{"formula": "Cs2RbRh3F12", "sg": "R-3m", "xc": "r2SCAN", "energy above the hull (EAH) [meV per atom]": 0.0, "cohesive energy per atom [eV per atom]": 3.89, "density [g/cc]": 4.78}
{"formula": "ordered Ta0.75Nb0.25W2", "sg": "P3m1", "case": "neutral vacant W site (site 2 of 8), 36-site supercell", "xc": "rev-vdW-DF2", "near-Fermi-level density of states (DOS, window half-width ≈ 0.4 eV) [states/eV per atom]": 0.618}
{"formula": "Bi2ZnBa", "sg": "I4/mmm", "case": "holes in the valence band", "xc": "r2SCAN + SOC", "remark": "The undoped crystal's own electrons and holes change the coefficient by 10 μV/K or more up to 10²⁰ per cm³ at 300 K, up to 10²¹ at 600 K and up to 10²¹ at 900 K, and the second set's often at heavier doping and lower temperature too. Those values, of which some even have their sign reversed, hang on the overlap, and on giving electrons and holes the same relaxation time. r2SCAN can close a real gap. HSE06 gives these bands no gap", "Seebeck coefficient (1e+18 cm⁻³ doping, 900 K) [μV/K]": -19, "Seebeck coefficient (1e+19 cm⁻³ doping, 900 K) [μV/K]": -18, "Seebeck coefficient (1e+20 cm⁻³ doping, 900 K) [μV/K]": -10, "Seebeck coefficient (1e+21 cm⁻³ doping, 900 K) [μV/K]": 34}
{"formula": "AuCs3F8", "sg": "P63mc", "xc": "r2SCAN", "distance between the nearest gold and fluorine atoms [angstrom]": 1.92, "distance between the nearest cesium and fluorine atoms [angstrom]": 2.69}
{"formula": "FeNi7O8", "sg": "Fm-3m", "xc": "r2SCAN+U", "net spin moment [μB/atom]": 0.12}
{"formula": "MgPdCu", "sg": "Cm", "xc": "r2SCAN", "ρλ along the worst axis [×10⁻¹⁶ Ω m²]": 19.2}
{"formula": "Hf5Nb3", "sg": "Pmma", "xc": "r2SCAN", "formation energy [eV per atom]": 0.04}
{"formula": "TlAgPd2", "sg": "P4/mmm", "xc": "r2SCAN", "occupation n_4d per Pd atom": 9.4, "normalized first moment of the occupied Pd 4d projected density of states about EF [eV]": -2.55, "occupation n_4d per Ag atom": 9.8, "normalized first moment of the occupied Ag 4d projected density of states about EF [eV]": -4.74, "occupation n_6s per Tl atom": 1.4, "normalized first moment of the occupied Tl 6s projected density of states about EF [eV]": -6.95}